Computed values

LAK predicts that A15 V3Co (remark: doubtful: a missing or small moment may come from starting with too little spin, or none) has an electronic DOS in a window of about ±0.2 eV centered on the Fermi energy of 0.598 states/eV per atom.
r²SCAN predicts that Li3Au [Fm-3m, cubic] (-3% uniaxial strain along [001]) has an electronic DOS in a window of about ±0.2 eV centered on the Fermi energy of 0.298 states/eV per atom, an average Fermi velocity of 7.985 10⁵ m/s, an orientationally averaged unscreened plasma frequency of 6.110 eV, an unscreened plasma energy in the basal plane of 6.154 eV, an intraband plasma energy for polarisation parallel to the c axis of 6.020 eV and a strain-induced change in total energy of 0.546 meV atom⁻¹.